Computed values

Calculations on MgRhGe (#62) with r²SCAN yield a unit cell volume of 194.9 Å³ and a number of formula units Z of 4.
With PBE, we obtain for ZrTiN2 (#166) a unit cell volume (hexagonal axes) of 130.5 Å³ and a number of formula units Z of 3.
With r²SCAN, we obtain for Ti5Cr (#123) a unit cell volume of 97.18 Å³ and a number of atoms in the cell of 6.
Calculations on Ca4ZnO5 (#139) with rigid-ion Morse (force field) yield a unit cell volume of 258.0 Å³ and a number of atoms in the cell of 20.
With LDA, we obtain for LiZrPtGa (#216) a unit cell volume (16 atoms) of 240.1 Å³ and a volume per atom of 15.01 Å³.
With EAM (force field), we obtain for Pt3AuPd2Cu6 (#107) (remark: doubtful: it relaxed to a cell whose proportions differ from the given one's by over 8%) a unit cell volume (24 atoms) of 316.8 Å³.
Calculations on Cu2CdGeTe2S2 (#5) with r²SCAN yield a unit cell volume of 381.6 Å³ and a number of formula units Z of 2.
With MACE-MPA-0 (machine-learned potential), we obtain for Pt3Zn3AlIn (#38) a unit cell volume (Z = 2) of 250.5 Å³.
With PBEsol, we obtain for CsNbCl3 (#194) (remark: doubtful: the cells may be in different spin or electronic states, so their differences needn't come from the stated change) a unit cell volume (Z = 2) of 263.9 Å³.
Calculations on ThCu2P2 (#164) with r²SCAN yield a unit cell volume of 90.25 Å³, a number of atoms in the cell of 5 and a volume per atom of 18.05 Å³.
With r²SCAN, we obtain for PdO2 (palladium dioxide) (#58) a unit cell volume of 62.70 Å³ and a number of atoms in the cell of 6.
With PET-OMat-S (machine-learned potential), we obtain for Cd2ZnS2Se (I-4m2) a unit cell volume (12 atoms) of 302.0 Å³.
Calculations on Ti3Mn2Fe (#123) with PBEsol yield a unit cell volume (6 atoms) of 75.84 Å³ and a volume per atom of 12.64 Å³.
Calculations on HfTa2O6 (#164) with MACE-MPA-0 (machine-learned potential) (remark: doubtful: it relaxed to a cell whose proportions differ from the given one's by over 8%) yield a unit cell volume of 95.24 Å³ and a number of formula units Z of 1.
Calculations on Mn3Co2ZnSb3 (Imm2) with r²SCAN yield a unit cell volume (Z = 2) of 318.2 Å³.
With r²SCAN, we obtain for Ag2ZnSi4H3I3 (#2) a unit cell volume of 657.0 Å³ and a number of formula units Z of 2.
With rev-vdW-DF2, we obtain for BP (boron phosphide) (#187) a unit cell volume (4 atoms) of 63.77 Å³.
With BLYP, we obtain for Pb4C3Ge (#38) a unit cell volume (Z = 2) of 396.4 Å³ and a volume per atom of 24.77 Å³.
Calculations on rutile germanium dioxide with PBEsol yield a unit cell volume of 56.44 Å³, a number of atoms in the cell of 6 and a volume per atom of 9.406 Å³.
Calculations on CuMn2O4 (copper manganite) (#74) with r²SCAN yield a unit cell volume of 287.8 Å³ and a number of atoms in the cell of 28.
With r²SCAN, we obtain for Ti2InB2 (P-6m2) a unit cell volume of 64.50 Å³ and a number of formula units Z of 1.
With r²SCAN, we obtain for K4PdSn4 (#23) a unit cell volume (Z = 2) of 650.5 Å³ and a volume per atom of 36.14 Å³.
With LDA, we obtain for SiGe (#187) a unit cell volume of 166.0 Å³, a number of formula units Z of 4 and a volume per atom of 20.75 Å³.
With SOGGA, we obtain for KNaZn2As2 (#164) a unit cell volume of 139.3 Å³ and a number of formula units Z of 1.